DFT results

r²SCAN predicts that ScFe₂CP (space group Cmcm) has a stiffness coefficient c11 of 265 GPa, a stiffness coefficient c12 of 112 GPa, a stiffness coefficient c13 of 79.8 GPa, a stiffness coefficient c22 of 254 GPa, a stiffness coefficient c23 of 61.1 GPa and a stiffness coefficient c33 of 294 GPa.
r²SCAN gives La2PtAuZn4 (space group Amm2) a stiffness coefficient c44 of 16.0 GPa, a stiffness coefficient c55 of 26.8 GPa and a stiffness coefficient c66 of 48.2 GPa.
r²SCAN gives Sr₂Au₃Al₄Sn (space group P4̄m2) a stiffness coefficient c11 of 125 GPa, a stiffness coefficient c12 of 38.6 GPa, a stiffness coefficient c13 of 62.0 GPa, a stiffness coefficient c33 of 116 GPa, a stiffness coefficient c44 of 33.0 GPa and a stiffness coefficient c66 of 26.5 GPa.
r²SCAN gives Cu₂Au₆Ge (space group C2/m) a stiffness coefficient c44 of 28.5 GPa, a stiffness coefficient c55 of 13.6 GPa, a stiffness coefficient c66 of 37.8 GPa, a stiffness coefficient c15 of -7.1 GPa, a stiffness coefficient c25 of 2.4 GPa and a stiffness coefficient c35 of -9.9 GPa.
r²SCAN predicts that Pd₂NiGa (space group Fmmm) has a stiffness coefficient c11 of 215 GPa, a stiffness coefficient c12 of 159 GPa, a stiffness coefficient c13 of 137 GPa, a stiffness coefficient c22 of 239 GPa, a stiffness coefficient c23 of 152 GPa and a stiffness coefficient c33 of 248 GPa.
r2SCAN+rVV10 gives YPTeS₃ (space group P1̄) a stiffness coefficient c44 of 9.6 GPa, a stiffness coefficient c55 of 14.2 GPa, a stiffness coefficient c66 of 13.8 GPa, a stiffness coefficient c14 of 2.6 GPa, a stiffness coefficient c15 of -8.9 GPa and a stiffness coefficient c16 of -12.9 GPa.
r2SCAN+rVV10 gives C₉H₁₀N₄O₂ (space group P1̄) a stiffness coefficient c11 of 16.9 GPa, a stiffness coefficient c12 of 13.5 GPa, a stiffness coefficient c13 of 7.7 GPa, a stiffness coefficient c22 of 22.6 GPa, a stiffness coefficient c23 of 5.4 GPa and a stiffness coefficient c33 of 34.0 GPa.
r2SCAN+U predicts that spinel CoFe2O4 (space group Fd-3m) has a stiffness coefficient c11 of 247 GPa, a stiffness coefficient c12 of 151 GPa and a stiffness coefficient c44 of 93.7 GPa.
r²SCAN predicts that MgRhPt₂ (space group P4/mmm) has a stiffness coefficient c11 of 284 GPa, a stiffness coefficient c12 of 170 GPa, a stiffness coefficient c13 of 161 GPa, a stiffness coefficient c33 of 286 GPa, a stiffness coefficient c44 of 117 GPa and a stiffness coefficient c66 of 127 GPa.
r²SCAN predicts that Ca₂RuIrO₆ (space group C2/m) has a stiffness coefficient c46 of 2.5 GPa.
r²SCAN gives ZrAu3 (space group Pmmn) a stiffness coefficient c11 of 255 GPa, a stiffness coefficient c12 of 111 GPa, a stiffness coefficient c13 of 109 GPa, a stiffness coefficient c22 of 200 GPa, a stiffness coefficient c23 of 145 GPa and a stiffness coefficient c33 of 253 GPa.
r2SCAN+rVV10 predicts that Ti₂Se₉ (space group P1̄) has a stiffness coefficient c45 of 3.7 GPa, a stiffness coefficient c46 of 3.9 GPa and a stiffness coefficient c56 of 6.2 GPa.
r²SCAN gives Zr₂NiPd (space group Amm2) a stiffness coefficient c44 of 11.0 GPa, a stiffness coefficient c55 of 76.7 GPa and a stiffness coefficient c66 of 68.8 GPa.
r²SCAN predicts that Ge₂B₂O₅ (space group P1) has a stiffness coefficient c44 of 44.8 GPa, a stiffness coefficient c55 of 49.9 GPa, a stiffness coefficient c66 of 17.2 GPa, a stiffness coefficient c14 of -2.7 GPa, a stiffness coefficient c15 of 7.3 GPa and a stiffness coefficient c16 of 2.6 GPa.
r²SCAN gives HfTi₄Al (space group Cmmm) a stiffness coefficient c44 of 65.7 GPa, a stiffness coefficient c55 of 100 GPa and a stiffness coefficient c66 of 65.7 GPa.
r²SCAN predicts that Y₈PtAs₃Se₄ (space group R3̄m) has a stiffness coefficient c12 of 41.1 GPa, a stiffness coefficient c13 of 54.8 GPa, a stiffness coefficient c33 of 117 GPa, a stiffness coefficient c44 of 53.2 GPa and a stiffness coefficient c14 of -16.5 GPa.
r²SCAN gives CrB-type ZrAl (space group Cmcm) a stiffness coefficient c44 of 72.3 GPa, a stiffness coefficient c55 of 128 GPa and a stiffness coefficient c66 of 66.1 GPa.
r²SCAN predicts that KVO₂(IO₃)₂·H₂O (space group P2₁2₁2₁) has a stiffness coefficient c11 of 31.0 GPa, a stiffness coefficient c12 of 22.8 GPa, a stiffness coefficient c13 of 16.4 GPa, a stiffness coefficient c22 of 48.4 GPa, a stiffness coefficient c23 of 14.2 GPa and a stiffness coefficient c33 of 48.7 GPa.
r2SCAN+rVV10 predicts that C₁₁H₉ClN₂O₂ (space group P1̄) has a stiffness coefficient c45 of -3.2 GPa, a stiffness coefficient c46 of -0.3 GPa and a stiffness coefficient c56 of -0.2 GPa.
r²SCAN gives CuPt-ordered Ga₂AsP a stiffness coefficient c11 of 158 GPa, a stiffness coefficient c12 of 45.0 GPa, a stiffness coefficient c13 of 35.4 GPa, a stiffness coefficient c33 of 169 GPa, a stiffness coefficient c44 of 46.5 GPa and a stiffness coefficient c14 of -13.7 GPa.
r2SCAN+rVV10 gives Y₃SnTe₂ (space group Immm) a stiffness coefficient c44 of 25.3 GPa, a stiffness coefficient c55 of 66.3 GPa and a stiffness coefficient c66 of 25.5 GPa.
r²SCAN predicts that HfTi₂Al₂ (space group P4/mbm) has a stiffness coefficient c11 of 224 GPa, a stiffness coefficient c12 of 56.3 GPa, a stiffness coefficient c13 of 69.7 GPa, a stiffness coefficient c33 of 183 GPa, a stiffness coefficient c44 of 102 GPa and a stiffness coefficient c66 of 84.1 GPa.
r2SCAN+U gives Ni₂ScTaO₆ (space group R3) a stiffness coefficient c15 of -6.3 GPa.
r²SCAN predicts that BaRu₂BP (space group I4mm) has a stiffness coefficient c11 of 227 GPa, a stiffness coefficient c12 of 72.3 GPa, a stiffness coefficient c13 of 51.2 GPa, a stiffness coefficient c33 of 112 GPa, a stiffness coefficient c44 of 28.0 GPa and a stiffness coefficient c66 of 111 GPa.